Simulation summary

Within DFT-PBEsol, PbZn₅Te₆ (space group P3m1, trigonal) is found to have a conventional cell volume (Z = 1) of 361.5 Å³. CoFe (space group R-3m) was studied in PET-OMat-S (machine-learned potential), where its unit-cell volume (hexagonal axes, Z = 3) equals 67.90 Å³ and its volume per atom equals 11.32 Å³. Nb2Fe3Sn2 (space group R3m) was studied in DFT-PBEsol, where its volume of the conventional unit cell (hexagonal axes) equals 320.8 Å³ and its number of formula units Z equals 3. Within DFT-r2SCAN, Mn₁₃Pd₇As (space group Imm2, orthorhombic) is found to have a unit cell volume of 622.9 Å³ and a number of formula units Z of 2. Within r2SCAN+rVV10, Mn₂ZnAl₆Sb₆Te₃ (space group R3, rhombohedral) is found to have a volume of the unit cell (hexagonal axes, Z = 3) of 1589 Å³ and a volume per atom of 29.43 Å³. Within r2SCAN+rVV10, ZnSn₂Cl₆ (space group R3, rhombohedral) is found to have a conventional cell volume (hexagonal axes) of 707.7 Å³ and a number of formula units Z of 3. Within HSEsol, Ti₆ZnSi (space group Pm3̄, cubic) is found to have a unit cell volume (8 atoms) of 122.6 Å³ and a volume per atom of 15.32 Å³. Heusler Mn2VGa (space group Fm-3m) was studied in SCAN, where its unit cell volume equals 217.8 Å³ and its number of atoms in the cell equals 16.